DFT results

## S3Sr in P-421m, missing Sr atom (VSr), in the growth that favours it most
r²SCAN with HSE06 band edges results
remark: further charges may be stable
formation energy with Fermi level at valence band top (charge 0): 1.95 eV
formation energy with Fermi level at valence band top (charge -2): 3.02 eV

## Be2SeTe in I-42d, N-on-Te substitution (NTe), in the growth that favours it most
r²SCAN with HSE06 band edges results
formation energy with Fermi level at valence band top (charge 0): 3.07 eV
formation energy with Fermi level at valence band top (charge -1): 3.17 eV

## hexagonal tungsten bronze-type AlF3, Cu interstitial (Cu_i), in the growth that favours it most
r²SCAN with HSE06 band edges results
formation energy with Fermi level at valence band top (charge +2): -5.24 eV
formation energy with Fermi level at valence band top (charge +1): -3.04 eV
formation energy with Fermi level at valence band top (charge 0): 3.89 eV
formation energy with Fermi level at valence band top (charge -1): 13.07 eV

## Ag2CdSiTeSe3 in Cm, P on Si's site, in the growth that favours it most
r²SCAN+rVV10 with HSE06 band edges results
remark: further charges may be stable
formation energy with Fermi level at valence band top (charge +1): 0.22 eV
formation energy with Fermi level at valence band top (charge 0): 1.08 eV
formation energy with Fermi level at valence band top (charge -1): 1.92 eV

## chalcopyrite AlCuTe2, Te-on-Al antisite (TeAl), in the growth that favours it most
r²SCAN+rVV10 with HSE06 band edges results
formation energy with Fermi level at valence band top (charge +1): 1.04 eV
formation energy with Fermi level at valence band top (charge 0): 1.58 eV
formation energy with Fermi level at valence band top (charge -1): 2.58 eV
formation energy with Fermi level at valence band top (charge -2): 4.06 eV
formation energy with Fermi level at valence band top (charge -3): 5.85 eV

## N2SiSr in P21/c, missing Sr atom (VSr), in the growth that favours it most
r²SCAN with HSE06 band edges results
formation energy with Fermi level at valence band top (charge +2): 4.69 eV
formation energy with Fermi level at valence band top (charge -1): 4.94 eV
formation energy with Fermi level at valence band top (charge -2): 5.69 eV

## κ-Al2O3, N-on-O substitution (NO), site 4a at 0.02 0.82 0.13, in the growth that favours it most
r²SCAN with HSE06 band edges results
remark: further charges may be stable
formation energy with Fermi level at valence band top (charge 0): 2.55 eV
formation energy with Fermi level at valence band top (charge -1): 4.72 eV

## DyAl3C3 in P63/mmc, C vacancy, site 4f at 1/3 2/3 0.09, in the growth that favours it most
r²SCAN with HSE06 band edges results
remark: further charges may be stable; By its imaginary polar vibration the perfect crystal would distort at 0 K, and these numbers are for the undistorted form
formation energy with Fermi level at valence band top (charge +2): -0.30 eV
formation energy with Fermi level at valence band top (charge +1): 0.18 eV
formation energy with Fermi level at valence band top (charge 0): 0.66 eV

## HfI4 in C2/c, H interstitial (H_i), in the growth that favours it most
r²SCAN+rVV10 with HSE06 band edges results
formation energy with Fermi level at valence band top (charge +1): 0.37 eV
formation energy with Fermi level at valence band top (charge -1): 3.22 eV

## BaHfN2 in P4/nmm, Al-on-Hf substitution (AlHf), in the growth that favours it most
r²SCAN with HSE06 band edges results
formation energy with Fermi level at valence band top (charge +1): 2.79 eV
formation energy with Fermi level at valence band top (charge 0): 2.17 eV
formation energy with Fermi level at valence band top (charge -1): 2.88 eV

## O6Se2Ti in P21/c, Ta-on-Ti substitution (TaTi), in the growth that favours it most
r²SCAN with HSE06 band edges results
remark: further charges may be stable
formation energy with Fermi level at valence band top (charge +1): -2.31 eV

## O12Y4Zr3 in P-1, O interstitial (O_i), in the growth that favours it most
r²SCAN with HSE06 band edges results
formation energy with Fermi level at valence band top (charge +2): 0.67 eV
formation energy with Fermi level at valence band top (charge +1): 0.94 eV
formation energy with Fermi level at valence band top (charge 0): 1.87 eV
formation energy with Fermi level at valence band top (charge -1): 4.44 eV
formation energy with Fermi level at valence band top (charge -2): 5.78 eV